r²SCAN gives HfTi2SnC (space group P4/mmm, #123) a Hf 5d projected DOS at the Fermi level (states/eV per Hf atom) of 0.39, a Ti 3d projected DOS at the Fermi level (states/eV per Ti atom) of 0.63, a Sn 5s projected DOS at the Fermi level (states/eV per Sn atom) of 0.005, a Sn 5p projected DOS at the Fermi level (states/eV per Sn atom) of 0.062 and a C 2p projected DOS at the Fermi level (states/eV per C atom) of 0.055. r²SCAN predicts that Mg7Bi (space group Fm-3m, #225) has a Bi 6s projected DOS at the Fermi level (states/eV per Bi atom) of 0.010 and a Bi 6p projected DOS at the Fermi level (states/eV per Bi atom) of 0.46.